First-principles data

Calculations on Cs2CaMgSb2 in P-4m2 with r²SCAN+rVV10 yield a calculated energy band gap of 1.58 eV.
Calculations on Hf2ON2 in #11 with r2SCAN yield a hole effective mass along [100] of 0.17 m0 and a b-axis hole effective mass of 0.81 m0.
Calculations on La3BeSbS7 in #173 with r²SCAN shifted to the HSE06 gap yield a calculated excess of the optical onset over the energy gap of 0.44 eV, an optical absorption edge at 10 μm⁻¹ (direct transitions only) of 2.96 eV, a coefficient of direct absorption for 589 nm light of 0.00 per μm and an ideal solar cell efficiency for a 0.5 μm thick absorber with direct absorption only of 9.2 %.
With r²SCAN+rVV10 with HSE06 band edges, we obtain for a film of F-43m SiGe(110) on R-3m RbTbS2(0001) (remark: 4f levels left out) a band offset VBM(film) − VBM(substrate) of 0.16 eV and a band offset CBM(film) − CBM(substrate) of -1.96 eV.
Calculations on ScHf5Zn6 in Immm with r2SCAN yield a calculated band gap in the presence of spin-orbit coupling of 0.00 eV.
Calculations on Mn2O(PO4) in #15 with r²SCAN+U yield a second-order elastic constant C46 of -7.7 GPa.
Calculations on a (10-11)-oriented surface of ScCo6Ge4 in #187 (Sc-terminated, with Co and Ge beneath) with r2SCAN yield a workfunction of 3.83 eV.
With r2SCAN, we obtain for Mg2Zr3Pd3 in #193 a superconducting gap Δ of 1.4 meV, a spread in the pairing gap Δ of 54 %, a London penetration depth λ_L of 97 nm, a superconducting coherence length of 18 nm, an electronic specific heat coefficient γ including electron-phonon enhancement of 44 mJ/(K² mol of formula units) and a density of states at the Fermi level for both spins of 1.16 per eV per atom.